First-principles data

Calculations on interstitial H in Cs2CuSbCl6 (Fm-3m) with r²SCAN+rVV10, against HSE06's band edges yield a donor level below the CBM of 1.09 eV, an acceptor ionization energy of 0.57 eV and a trap depth of the deepest defect level, relative to the nearest band edge of 0.57 eV.